C8H14O6 (space group P21) by r2SCAN+rVV10 => mean C Bader volume 6.4 Å³, mean H Bader volume 5.3 Å³, mean O Bader volume 14.7 Å³
CaY2In2 (space group #127) by DFT-r2SCAN => mean Ca Bader volume 18.3 Å³, mean Y Bader volume 21.3 Å³, mean In Bader volume 43.1 Å³
Fe2RhPt6 (space group C2/m) by DFT-r2SCAN => mean Fe Bader volume 9.7 Å³, mean Rh Bader volume 14.2 Å³, mean Pt Bader volume 16.4 Å³
CoGaTeO6 (space group #15) by r2SCAN+U => mean Co Bader volume 8.1 Å³, mean Ga Bader volume 6.8 Å³, mean Te Bader volume 8.4 Å³, mean O Bader volume 11.8 Å³
NaGa5I6 (space group #12) by r2SCAN+rVV10 => mean Na Bader volume 10.2 Å³, mean Ga Bader volume 24.3 Å³, mean I Bader volume 46.5 Å³
NaGdCoWO6 (space group #4) by r2SCAN+U => mean Na Bader volume 8.1 Å³, mean Gd Bader volume 13.7 Å³, mean Co Bader volume 9.1 Å³, mean W Bader volume 8.6 Å³, mean O Bader volume 12.9 Å³
Ra2Fe(HP2O7)(P2O7) (space group P1) by r2SCAN+U => mean Ra Bader volume 28.4 Å³, mean Fe Bader volume 7.4 Å³, mean H Bader volume 1.2 Å³, mean P Bader volume 2.8 Å³, mean O Bader volume 15.6 Å³
Sc2AuZn2 (space group #107) by DFT-r2SCAN => mean Sc Bader volume 11.7 Å³, mean Au Bader volume 24.6 Å³, mean Zn Bader volume 20.6 Å³
Y2CuPdO6 (space group #14) by r2SCAN+U => mean Y Bader volume 11.9 Å³, mean Cu Bader volume 8.5 Å³, mean Pd Bader volume 10.7 Å³, mean O Bader volume 11.8 Å³
Ca3Au9Sn2 (space group Immm) by DFT-r2SCAN => mean Ca Bader volume 14.0 Å³, mean Au Bader volume 24.7 Å³, mean Sn Bader volume 20.4 Å³
Pd4Cu3Sb2 (space group #12) by DFT-r2SCAN => mean Pd Bader volume 16.3 Å³, mean Cu Bader volume 11.9 Å³, mean Sb Bader volume 17.9 Å³
ordered TiSb0.5P0.5 (space group #160) by DFT-r2SCAN => mean Ti Bader volume 10.8 Å³, mean Sb Bader volume 28.6 Å³, mean P Bader volume 22.1 Å³
La2Pd3PtAs4 (space group P-4m2) by DFT-r2SCAN => mean La Bader volume 21.6 Å³, mean Pd Bader volume 18.6 Å³, mean Pt Bader volume 21.7 Å³, mean As Bader volume 19.1 Å³
LaNi4Ge2 (space group #140) by DFT-r2SCAN => mean La Bader volume 20.6 Å³, mean Ni Bader volume 12.3 Å³, mean Ge Bader volume 16.3 Å³
PbSbO(PO4) (space group #2) by DFT-r2SCAN => mean Pb Bader volume 21.5 Å³, mean Sb Bader volume 19.7 Å³, mean P Bader volume 2.8 Å³, mean O Bader volume 15.1 Å³
Fe2V3O8 (space group #36) by r2SCAN+U => mean Fe Bader volume 8.6 Å³, mean V Bader volume 7.4 Å³, mean O Bader volume 12.3 Å³
Sr2PbSnSe4 (space group #10) by r2SCAN+rVV10 => mean Sr Bader volume 19.4 Å³, mean Pb Bader volume 25.7 Å³, mean Sn Bader volume 24.7 Å³, mean Se Bader volume 36.6 Å³
Ba2Ca2Sb2F (space group #139) by r2SCAN+rVV10 => mean Ba Bader volume 33.0 Å³, mean Ca Bader volume 14.3 Å³, mean Sb Bader volume 52.3 Å³, mean F Bader volume 15.1 Å³
FeCo5Al4 (space group P4/mmm) by DFT-r2SCAN => mean Fe Bader volume 10.6 Å³, mean Co Bader volume 16.6 Å³, mean Al Bader volume 5.1 Å³
RbNaPb2I6 (space group #146) by r2SCAN+rVV10 => mean Rb Bader volume 29.8 Å³, mean Na Bader volume 10.7 Å³, mean Pb Bader volume 27.1 Å³, mean I Bader volume 55.4 Å³
Sn3Bi2Sb6 (space group #166) by r2SCAN+rVV10 => mean Sn Bader volume 26.7 Å³, mean Bi Bader volume 33.4 Å³, mean Sb Bader volume 31.8 Å³
LaAgAsO (space group P4/nmm) by DFT-r2SCAN => mean La Bader volume 20.1 Å³, mean Ag Bader volume 19.2 Å³, mean As Bader volume 26.6 Å³, mean O Bader volume 13.4 Å³
Cs2Rb4Au2O (space group #139) by DFT-r2SCAN => mean Cs Bader volume 44.3 Å³, mean Rb Bader volume 34.8 Å³, mean Au Bader volume 62.7 Å³, mean O Bader volume 18.1 Å³
BaPtSi2 (space group Cmcm) by DFT-r2SCAN => mean Ba Bader volume 24.2 Å³, mean Pt Bader volume 25.2 Å³, mean Si Bader volume 18.9 Å³
Cs2Li4BiAs (space group Pmm2) by r2SCAN+rVV10 => mean Cs Bader volume 44.5 Å³, mean Li Bader volume 4.4 Å³, mean Bi Bader volume 70.1 Å³, mean As Bader volume 60.6 Å³
Na2LiP3O9·4H2O (space group P-1) by DFT-r2SCAN => mean Na Bader volume 8.7 Å³, mean Li Bader volume 3.0 Å³, mean H Bader volume 1.9 Å³, mean P Bader volume 2.9 Å³, mean O Bader volume 18.0 Å³
Fe3Rh4Ga (space group #123) by DFT-r2SCAN => mean Fe Bader volume 10.2 Å³, mean Rh Bader volume 16.4 Å³, mean Ga Bader volume 11.1 Å³
V5Rh6Zn (space group #71) by DFT-r2SCAN => mean V Bader volume 9.8 Å³, mean Rh Bader volume 17.0 Å³, mean Zn Bader volume 10.6 Å³
Cs2UOBr5 (space group #107) by r2SCAN+U => mean Cs Bader volume 41.0 Å³, mean U Bader volume 18.5 Å³, mean O Bader volume 21.7 Å³, mean Br Bader volume 41.0 Å³
Sc3Pd4Ge2Si2 (space group #71) by DFT-r2SCAN => mean Sc Bader volume 11.3 Å³, mean Pd Bader volume 18.9 Å³, mean Ge Bader volume 22.3 Å³, mean Si Bader volume 13.8 Å³
La2Rh4Sn3 (space group Cmce) by DFT-r2SCAN => mean La Bader volume 21.3 Å³, mean Rh Bader volume 20.7 Å³, mean Sn Bader volume 20.1 Å³
Zn3BeSe4 (space group #215) by DFT-r2SCAN => mean Zn Bader volume 14.4 Å³, mean Be Bader volume 2.5 Å³, mean Se Bader volume 31.1 Å³